{"formula": "FeCo2InC", "sg": "#123", "xc": "r2SCAN", "nearest neighbours (Fe–C) [Å]": 1.92, "nearest neighbours (Co–C) [Å]": 1.93, "nearest neighbours (Co–In) [Å]": 2.72}
{"formula": "In3AlN4", "sg": "#8", "case": "antisite N on the Al sublattice (NAl)", "xc": "r2SCAN with HSE06 band edges", "zero phonon line (hole capture at charge +1) [eV]": 1.10, "relaxation energy (hole capture at charge +1) [eV]": 0.51, "mean phonon energy (hole capture at charge +1) [meV]": 66, "classical barrier to nonradiative capture (hole capture at charge +1) [eV]": 0.17, "emission peak if radiative (hole capture at charge +1) [eV]": 0.59, "emission width at 300 K (hole capture at charge +1) [eV]": 0.47}
{"formula": "V2Mn3CoGa2", "sg": "#160", "xc": "r2SCAN", "bulk modulus [GPa]": 113}
{"formula": "LaRhGa4", "sg": "#51", "xc": "r2SCAN", "reflectance (450 nm) [%]": 56, "reflectance (550 nm) [%]": 63, "reflectance (633 nm) [%]": 61, "reflectance (650 nm) [%]": 61}